## Sn5Pb3Si2 [Imm2]
DFT-r2SCAN results
unit cell volume: 674.3 Å³
number of formula units Z: 2

## ZrAl2B4 [Immm]
DFT-PBEsol results
unit cell volume (Z = 2): 139.7 Å³

## Ba2InPO6 [P4/mmm]
DFT-PBEsol results
unit cell volume (10 atoms): 130.3 Å³

## VPd2NiGe2 [P21/m]
PET-OMat-S (machine-learned potential) results
unit cell volume: 173.0 Å³
number of atoms in the cell: 12

## BaPtPb3 [I4mm]
optB88-vdW results
unit cell volume: 322.9 Å³
number of atoms in the cell: 10

## Pd3Ag4 [Immm]
BEEF-vdW results
unit cell volume: 241.2 Å³
number of formula units Z: 2

## Ca2MgTe3 [Cmcm]
DFT-r2SCAN results
unit cell volume: 890.6 Å³
number of atoms in the cell: 24
volume per atom: 37.11 Å³

## Al2InGaO6 [R3]
SevenNet-0+D3(BJ) (machine-learned potential) results
unit cell volume (hexagonal axes): 293.6 Å³
number of formula units Z: 3